Sr2PtInO6 (Fm-3m, cubic) was studied in r²SCAN, where its sizes of spin moments (with spin-orbit coupling, Pt) equals 0.05 μB and its net spin moment (with spin-orbit coupling) equals 0.14 μB per formula unit.

Within r²SCAN, Sc2MnSn2 (C2/m, monoclinic) is found to have a sizes of spin moments (with spin-orbit coupling, Mn) of 3.72 μB.